First-principles data

compound  symmetry  theory  remark  net magnetic moment per formula unit [μB]
orthorhombic Fe$_{3}$Y$_{2}$  Cmce, No. 64  r²SCAN  -  0.00
trigonal InHgMoF$_{6}$  P312, No. 149  r²SCAN  another spin order may be lower  1.00
Fe2Si  Fmmm  PBE  another spin order may be lower  2.31
monoclinic NbTaO$_{4}$  C2/m, No. 12  r²SCAN  -  0.00
tetragonal GaPtTi$_{2}$  I4/mmm, No. 139  r²SCAN  -  0.00
LiCuGe2Te3  Cm  HSEsol  -  0.00
rhombohedral sodium hexafluoroscandate  R3, No. 146  r²SCAN  -  0.00
BaInBrF  Cmcm  r²SCAN  -  0.00
tetragonal Al$_{3}$CuCo  P4/nmm, No. 129  r²SCAN  -  0.00
Fe3Co4PdB8  P1  r²SCAN  another spin order may be lower  2.35
monoclinic BeB$_{2}$O$_{4}$  Cc, No. 9  r²SCAN  -  0.00
rhombohedral ZnHg$_{4}$Se$_{5}$  R3m, No. 160  HSE06+D3  -  0.00